Calculated properties

| Crystal | Symmetry | System | Method | Result |
|---|---|---|---|---|
| Ca2ScPt7Ge3 | I-4m2 | - | DFT (r2SCAN) | energy above hull 0.0 meV/atom; cohesive energy 5.56 eV/atom; states at Fermi level 0.29 per eV per atom; unenhanced Sommerfeld coefficient 9.0 mJ/(mol K²); density 11.97 g/cm³; formation energy with spin-orbit coupling -0.946 eV/atom |
| Na3Mg6AlP6O24 | R-3c | element: Mg | a learned potential, harmonic, at constant volume, on a structure that the potential relaxed and DFT didn't | harmonic heat capacity at 298 K by a learned potential 648 J/(mol K) |
| Co-Pd compound Co$_{2}$Pd | I4/mmm | - | DFT (r2SCAN) | energy above hull 64 meV/atom; cohesive energy 4.47 eV/atom; states at Fermi level 0.80 per eV per atom; unenhanced Sommerfeld coefficient 5.64 mJ/(mol K²); density 10.07 g/cm³ |
| Ti-Fe-Ru-Pd compound Ti$_{8}$FeRuPd$_{2}$ | I4/mmm | - | PBEsol+DMFT | electronic heat capacity coefficient γ 23.18 mJ/(mol K²) |